| Compound | Space group | Theory | Result |
|---|---|---|---|
| Pd₁₄YSb | P4/mmm | r2SCAN meta-GGA | density of states at the Fermi level 0.99 per eV per atom |
| CaGe₂Br₆ | C2/m | r2SCAN+rVV10 shifted to the HSE06 gap | lowest photon energy with direct absorption coefficient α_dir ≥ 1 μm⁻¹ 3.43 eV; computed absorption threshold measured from the band-gap energy 0.13 eV; lowest photon energy with direct absorption coefficient α_dir ≥ 10 μm⁻¹ 3.98 eV; α at 589 nm (direct transitions only) 0.00 per μm; maximum theoretical PV efficiency for a 0.5-micrometer-thick absorber (direct absorption only) 1.4 % |